DFT results

HSE06+SOC gives hole-type charge carriers in double perovskite MgCa₂TeO₆ a Seebeck coefficient S at T = 300 K and doping concentration 1e+18 cm⁻³ of 752 uV/K, a Seebeck coefficient S at T = 300 K and doping concentration 1e+19 cm⁻³ of 553 uV/K, a Seebeck coefficient S at T = 300 K and doping concentration 1e+20 cm⁻³ of 356 uV/K and a Seebeck coefficient S at T = 300 K and doping concentration 1e+21 cm⁻³ of 170 uV/K. DFT (r2SCAN) predicts that RuLaBa₂O₆ [R-3, no. 148] has an average phonon frequency of the Ba atoms of 88 cm⁻¹, an average phonon frequency of the La atoms of 150 cm⁻¹, an average phonon frequency of the Ru atoms of 262 cm⁻¹ and an average phonon frequency of the O atoms of 352 cm⁻¹. DFT (r2SCAN) predicts that Ag₄SbSe [P4/mmm, no. 123] has a R at λ = 450 nm of 33 %, a R at λ = 550 nm of 35 %, a R at λ = 633 nm of 40 % and a R at λ = 650 nm of 41 %. DFT (r2SCAN) predicts that Cu₆Mg₂P₅ [I4/mmm, no. 139] has a magnesium electric field gradient (Vzz) of -0.21 ×10²¹ V/m², an EFG asymmetry parameter η at the Mg site of 0.00, a magnitude of CQ(Mg) of 1.00 MHz and a frequency of the uppermost Mg NQR line of 0.301 MHz. r2SCAN+rVV10 gives C₃H₅AgOS₂ [P2₁/c, no. 14] an average phonon frequency of the Ag atoms of 77 cm⁻¹, an average phonon frequency of the H atoms of 1663 cm⁻¹, an average phonon frequency of the C atoms of 770 cm⁻¹, an average phonon frequency of the O atoms of 555 cm⁻¹ and an average phonon frequency of the S atoms of 268 cm⁻¹. DFT (PBEsol) gives the (311) surface of CaF2 [Fm-3m] (8.2 Å film) a surface electron affinity χ of 1.42 eV. r2SCAN+rVV10 predicts that Nb3Te4 [P63/m] has a position of the reflectivity dip of 420 nm and a minimum reflectance of the dip of 37 %. SevenNet-l3i5 (machine-learned potential) predicts that HgCd₂Se₃ [I4/mmm, no. 139] has a mean atomic volume of 24.1 Å^3/atom. r2SCAN+rVV10 predicts that HgNO₄H [P2₁/c, no. 14] has a magnitude of CQ(H) of 0.214 MHz and a frequency of the uppermost H NQR line of 0.165 MHz. r2SCAN+rVV10 gives MnDyCsS₃ [Cmcm, no. 63] a mean atomic volume of 27.1 Å^3/atom. DFT (r2SCAN) predicts that Ga₄RuNi₃La₂ [P-4m2, no. 115] has a R at λ = 450 nm of 46 %, a R at λ = 550 nm of 60 %, a R at λ = 633 nm of 60 % and a R at λ = 650 nm of 60 %. r2SCAN+rVV10 gives the In₄Ba₅Te₄S₇(010) surface [Imm2, no. 44] (Te termination above In) a Te surface-atom displacement along the outward normal, referenced to the slab center of 0.03 Å. r2SCAN+U gives MoMnO₄ [Cmcm, no. 63] a mean Mn spin moment together with the spin it induces in its surroundings of 5 μB. DFT (r2SCAN) gives In₂Zr₉Mg [P4/mmm, no. 123] a B0 of 93 GPa. DFT (r2SCAN) gives LaAu [Pnma] an unscreened plasma energy of the conduction electrons of 2.79 eV, a smallest principal Drude plasma energy ħω_p of 2.53 eV, a lowest plasmon energy of 11.28 eV, a −ε1/ε2 at 633 nm of 0.54, an opaque-surface solar absorptance α_sol of 39 % and a daylight transmittance of a 10 nm film of 37 %. hybrid DFT (HSE06) gives Sr2LaFe3O9 [P-3m1] a calculated E_gap of 0.64 eV.